DFT results

- HfAgAu (I4mm): DFT (r2SCAN) average partial charge on hafnium by Bader partitioning 1.70 e, average partial charge on silver by Bader partitioning -0.54 e, average partial charge on gold by Bader partitioning -1.16 e
- Y8CoAl3 (P63mc): DFT (r2SCAN) average partial charge on yttrium by Bader partitioning 1.24 e, average partial charge on cobalt by Bader partitioning -2.93 e, average partial charge on aluminum by Bader partitioning -2.34 e
- MnFe (Pmma): DFT (r2SCAN) average partial charge on manganese by Bader partitioning 0.22 e, average partial charge on iron by Bader partitioning -0.22 e
- CeScSi (I4/mmm): DFT (r2SCAN) average partial charge on cerium by Bader partitioning 1.19 e, average partial charge on scandium by Bader partitioning 1.07 e, average partial charge on silicon by Bader partitioning -2.19 e
- Sc2IrGa8 (P4/mmm): DFT (r2SCAN) average partial charge on scandium by Bader partitioning 1.43 e, average partial charge on iridium by Bader partitioning -1.47 e, average partial charge on gallium by Bader partitioning -0.17 e
- Ti4Ta2Nb2Mo (P-1): DFT (r2SCAN) average partial charge on titanium by Bader partitioning 0.86 e, average partial charge on tantalum by Bader partitioning -0.54 e, average partial charge on niobium by Bader partitioning -0.48 e, average partial charge on molybdenum by Bader partitioning -1.42 e
- Ca3Pa2PuP6 (C2/m): DFT (r2SCAN) average partial charge on calcium by Bader partitioning 1.44 e, average partial charge on protactinium by Bader partitioning 1.99 e, average partial charge on plutonium by Bader partitioning 1.58 e, average partial charge on phosphorus by Bader partitioning -1.65 e
- C6H15NO8 (P21): r2SCAN+rVV10 average partial charge on carbon by Bader partitioning 0.89 e, average partial charge on hydrogen by Bader partitioning 0.38 e, average partial charge on oxygen by Bader partitioning -1.24 e, average partial charge on nitrogen by Bader partitioning -1.16 e
- K2AgPuCl6 (P21/c): r2SCAN+U average partial charge on potassium by Bader partitioning 0.88 e, average partial charge on silver by Bader partitioning 0.65 e, average partial charge on plutonium by Bader partitioning 2.04 e, average partial charge on chlorine by Bader partitioning -0.74 e
- SnSbBS4 (P21): r2SCAN+rVV10 average partial charge on tin by Bader partitioning 1.10 e, average partial charge on antimony by Bader partitioning 1.28 e, average partial charge on boron by Bader partitioning 1.77 e, average partial charge on sulfur by Bader partitioning -1.04 e
- ZrPdZn (Cmcm): DFT (r2SCAN) average partial charge on zirconium by Bader partitioning 1.64 e, average partial charge on palladium by Bader partitioning -1.47 e, average partial charge on zinc by Bader partitioning -0.16 e
- CsAg2SnCl8 (P-1): r2SCAN+rVV10 average partial charge on cesium by Bader partitioning 0.89 e, average partial charge on silver by Bader partitioning 0.73 e, average partial charge on tin by Bader partitioning 2.14 e, average partial charge on chlorine by Bader partitioning -0.56 e
- Mg4TiPd5 (P4/mmm): DFT (r2SCAN) average partial charge on magnesium by Bader partitioning 1.58 e, average partial charge on titanium by Bader partitioning 1.40 e, average partial charge on palladium by Bader partitioning -1.54 e
- LiBaGdS3 (Cmcm): DFT (r2SCAN) average partial charge on lithium by Bader partitioning 0.87 e, average partial charge on barium by Bader partitioning 1.51 e, average partial charge on gadolinium by Bader partitioning 1.92 e, average partial charge on sulfur by Bader partitioning -1.43 e
- CdInSnCl5 (C2/c): r2SCAN+rVV10 average partial charge on cadmium by Bader partitioning 1.18 e, average partial charge on indium by Bader partitioning 0.82 e, average partial charge on tin by Bader partitioning 1.36 e, average partial charge on chlorine by Bader partitioning -0.67 e
- K2NaPO4 (I-4): DFT (r2SCAN) average partial charge on potassium by Bader partitioning 0.86 e, average partial charge on sodium by Bader partitioning 0.88 e, average partial charge on phosphorus by Bader partitioning 3.84 e, average partial charge on oxygen by Bader partitioning -1.61 e